Calculated properties

PET-MAD-S 1.6 (machine-learned potential) run on SnIn2Se4 (space group R3m), R3m order with 10% unlike pairs (remark: doubtful: it includes the strain energy of another functional's geometry) finished: total energy minus that of the R-3m configuration in which 40% of pairs are unlike = 18.44 meV atom⁻¹